First-principles data

r2SCAN predicts that KLaPdO3 (potassium lanthanum palladium oxide) (C2/m) has a mean on site force constant (K) of 44 N/m, a mean on site force constant (La) of 186 N/m, a mean on site force constant (Pd) of 311 N/m and a mean on site force constant (O) of 143 N/m.
r²SCAN+rVV10 gives Ga2BaSiSe6 (P1) a mean on site force constant (Ba) of 28 N/m, a mean on site force constant (Ga) of 165 N/m, a mean on site force constant (Si) of 256 N/m and a mean on site force constant (Se) of 130 N/m.
r2SCAN gives Nd3RuO7 (neodymium ruthenium oxide) (Amm2) a mean on site force constant (Nd) of 206 N/m, a mean on site force constant (Ru) of 526 N/m and a mean on site force constant (O) of 173 N/m.
r²SCAN+rVV10 gives vacancy-ordered double perovskite PdRb2Br6 (Fm-3m) a mean on site force constant (Rb) of 21 N/m, a mean on site force constant (Pd) of 287 N/m and a mean on site force constant (Br) of 67 N/m.
r2SCAN predicts that BaGd2ZnO5 (barium gadolinium zinc oxide) (Pnma) has a mean on site force constant (Ba) of 86 N/m, a mean on site force constant (Gd) of 236 N/m, a mean on site force constant (Zn) of 170 N/m and a mean on site force constant (O) of 137 N/m.
r²SCAN+U gives CeBr3 (cerium bromide) (P63/m) a mean on site force constant (Ce) of 93 N/m and a mean on site force constant (Br) of 60 N/m.
r2SCAN predicts that ZnSrSbF (P4/nmm) has a mean on site force constant (Sr) of 80 N/m, a mean on site force constant (Zn) of 61 N/m, a mean on site force constant (Sb) of 104 N/m and a mean on site force constant (F) of 62 N/m.
r²SCAN+rVV10 gives TlHoSe2 (thallium holmium selenide) (R-3m) a mean on site force constant (Tl) of 26 N/m, a mean on site force constant (Ho) of 118 N/m and a mean on site force constant (Se) of 86 N/m.
r2SCAN predicts that Ca4Al6O13 (calcium aluminum oxide) (I-43m) has a mean on site force constant (Ca) of 140 N/m, a mean on site force constant (Al) of 478 N/m and a mean on site force constant (O) of 271 N/m.
r2SCAN predicts that AlCr5Se8 (aluminum chromium selenide) (F-43m) has a mean on site force constant (Al) of 138 N/m, a mean on site force constant (Cr) of 148 N/m and a mean on site force constant (Se) of 129 N/m.